At the r2SCAN+rVV10 level, the (010) surface plane of orthorhombic Ba2S4Ti (space group Pnma) shows a surface energy of 0.5 J/m2.
At the r2SCAN+rVV10 with HSE06 band edges level, MoTe2(0001) (P6_3/mmc) covered by Ba3P4(010) (Fdd2) shows a valence offset (film less substrate) of 0.611 eV and a conduction offset (film less substrate) of 0.472 eV.
According to HSE, monoclinic Cd2Rb2SnTe4 (space group C2/m) (keeping the Cs2Cd2SnTe4 lattice) has a calculated band gap of 1.6 eV.
According to r2SCAN+U, LiFeAlF6 (space group P42nm) has a mean Bader charge (Li) of 0.93 e, a mean Bader charge (Fe) of 1.62 e, a mean Bader charge (Al) of 2.64 e and a mean Bader charge (F) of -0.86 e.
At the r2SCAN+U level, BaSr3Mn4O12 (space group P-6m2) shows a formation energy of -2.5 eV/atom.
According to r2SCAN+rVV10, CeSbOS2 (space group P21/m) has an electrons per atom (filled shells, Sb 5p) of 2.1, a band centre from the Fermi level (filled shells, Sb 5p) of -4.64 eV, an electrons per atom (filled shells, O 2p) of 4.7, a band centre from the Fermi level (filled shells, O 2p) of -4.29 eV, an electrons per atom (filled shells, S 3p) of 4.6 and a band centre from the Fermi level (filled shells, S 3p) of -3.79 eV.
According to r2SCAN+D4, monoclinic S3SbSc (space group P2_1/m) has a shear modulus of 19 GPa and a Young's modulus of 47 GPa.
At the r2SCAN+U level, monoclinic BeF5Mo (space group C2/c) shows a mean electron effective mass of 1.70 m_e.
At the r2SCAN+rVV10 shifted to the HSE06 gap level, monoclinic Cl2F2Tl2Zn (space group C2/m) shows an onset of direct absorption at 1 per μm of 4.62 eV, a calculated onset above band gap of 0.17 eV, an onset of direct absorption at 10 per μm of 4.94 eV, a direct absorption at 589 nm of 0.00 per μm and an efficiency of an ideal solar cell 0.5 μm thick by direct absorption of 0.0 %.
At the r²SCAN level, the (010) surface of Ca6Zn2O (space group P21/c) (ending in Ca over Ca and Zn) shows a work function of 2.6 eV.
At the r2SCAN + SOC level, conduction electrons in tetragonal ordered Mg0.2Cd0.8Te (space group I-4m2) shows a Seebeck coefficient at 900 K (doping 1e+18 per cm³) of -372 μV/K, a Seebeck coefficient at 900 K (doping 1e+19 per cm³) of -187 μV/K and a Seebeck coefficient at 900 K (doping 1e+20 per cm³) of -61 μV/K.
At the r²SCAN level, TiWB (space group Cmcm) shows a states at Fermi level with spin-orbit coupling of 0.47 per eV per atom and a cohesive energy with spin-orbit coupling of 6.75 eV/atom.
According to r²SCAN, hexagonal AlMgY (space group P6_3/mmc) has an interband ε2 (3 eV) of 17 and an interband ε2 (5 eV) of 6.0.
At the r²SCAN level, monoclinic B2Pd2Rh3 (space group C2/m) shows an elastic constant (C44) of 79.2 GPa, an elastic constant (C55) of 66.3 GPa and an elastic constant (C66) of 62.0 GPa.
At the r²SCAN level, Ca3La2Si4 (space group P21/c) shows a volume of 26 Å³/atom.
At the r²SCAN level, orthorhombic Pd6ScTi5 (space group Immm) shows a resistivity times mean free path along worst axis of 18.1 ×10⁻¹⁶ Ω m².
According to PET-OMat-S (machine-learned potential), tetragonal CGe3 (space group P-4m2) has a volume of 17 Å³/atom.
According to HSE, Hf2Nb4CN5 (space group P3m1) has a density of states within about 0.4 eV of the Fermi level of 0.327 states/eV per atom.
At the r2SCAN shifted to the HSE06 gap level, tetragonal Cl2CuF4Rb2 (space group I4/mmm) shows a calculated onset above band gap of 0.95 eV, an onset of direct absorption at 10 per μm of 3.75 eV, a direct absorption at 589 nm of 0.00 per μm and an efficiency of an ideal solar cell 0.5 μm thick by direct absorption of 1.0 %.
According to r²SCAN, cubic Ca4Cs3F12 (space group Im-3m) has a mean Bader charge (Cs) of 0.91 e, a mean Bader charge (Ca) of 1.68 e and a mean Bader charge (F) of -0.79 e.
According to r2SCAN and r2SCAN+rVV10, Hf2TiS6 (space group C2/m) has a highest polar longitudinal frequency of 363 cm-1.
According to r2SCAN+U, V3Mo(PO4)6 (space group P1) has an elastic constant (C11) of 132 GPa, an elastic constant (C12) of 18.0 GPa, an elastic constant (C13) of 45.6 GPa, an elastic constant (C22) of 128 GPa, an elastic constant (C23) of 44.0 GPa and an elastic constant (C33) of 86.6 GPa.
At the r²SCAN level, Ca2YW2O8(AsO4) (space group I41/a) shows a mean longitudinal polar phonon of 51 meV.
At the r2SCAN with HSE06 band edges level, S substituting for F in orthorhombic BaF4Mg (space group Cmc2_1) (4a site (0, 0.08, 0.55), most favorable growth conditions for the defect) (remark: further charges may be stable) shows a formation energy with Fermi level at valence band top (charge +2) of -3.39 eV, a formation energy with Fermi level at valence band top (charge 0) of 2.51 eV and a formation energy with Fermi level at valence band top (charge -1) of 7.05 eV.